Simulation summary

* Ba9As4S15 (R3m): r2SCAN+rVV10 average volume per atom 29.5 Å³ per atom
* alpha-quartz silica (P3221), electron transport: r2SCAN with spin–orbit coupling Seebeck coefficient at 900 K and a carrier concentration of 1e+18 cm⁻³ -547 μV/K, Seebeck coefficient at 900 K and a carrier concentration of 1e+19 cm⁻³ -350 μV/K, Seebeck coefficient at 900 K and a carrier concentration of 1e+20 cm⁻³ -166 μV/K
* WTe2 on PtTe2: r2SCAN+rVV10 with HSE06 band edges conduction band offset Ec(top layer) − Ec(bottom layer) 0.227 eV
* olivine-type Mg2SnS4, Cr replacing Sn: hybrid DFT (HSE06) charge-state transition level (2-/-) referenced to the VBM 2.82 eV, charge-state transition level (2-/-) under the CBM 0.42 eV, charge-state transition level (4-/2-) referenced to the VBM 3.15 eV, charge-state transition level (4-/2-) under the CBM 0.09 eV
* BaNi2As2 (P-3m1): PBEsol+DMFT largest persistent d-electron local moment in the paramagnet 0.063 μB, largest instantaneous d-electron local moment 1.028 μB, m*/m_band 1.250
* PdAl2 (Fm-3m), (001) in-plane biaxial strain of +3.6%: hybrid DFT (HSE06) lowest zone-centre optic mode frequency (negative when imaginary) 217.6 1/cm
* SrZn2As2 (P-3m1): DFT (r2SCAN) u_rms of Sr along c at 298 K 0.097 Å, Sr RMS displacement ⊥ c at 298 K 0.092 Å, u_rms of Zn along c at 298 K 0.108 Å, Zn RMS displacement ⊥ c at 298 K 0.105 Å, u_rms of As along c at 298 K 0.088 Å, As RMS displacement ⊥ c at 298 K 0.085 Å
* V5Ru2Fe (I4/mmm): SevenNet-0 (machine-learned potential) (remark: without LO-TO splitting) highest phonon wavenumber at q = 0 (without LO–TO splitting) 286 1/cm
* SbSeCl9 (P21/m): r2SCAN+rVV10 E_hull 0.0 meV atom⁻¹, cohesive energy (E_coh) 2.33 eV per atom, density 2.92 g/cc, formation enthalpy with spin-orbit coupling -0.749 eV per atom
* Hf2NiGe (P21/m): DFT (r2SCAN) shear modulus 78.2 GPa, Young's modulus of elasticity 201 GPa, transverse contraction ratio 0.28, density 11.7 g/cc, bulk modulus −V(∂P/∂V) 152 GPa, universal anisotropic index 1.1
* CuTa4Se8 (P63/mmc): DFT (r2SCAN) electronic density of states at the Fermi level N(EF) 0.37 per eV per atom
* K2AcScTe4 (P2/m): r2SCAN+rVV10 potassium 3p occupation number per atom 6.0, centroid of the occupied K 3p PDOS (E_VBM = 0) -13.76 eV, scandium 3d occupation number per atom 1.6, centroid of the occupied Sc 3d PDOS (E_VBM = 0) -1.68 eV, actinium 6d occupation number per atom 1.9, actinium 5f occupation number per atom 0.5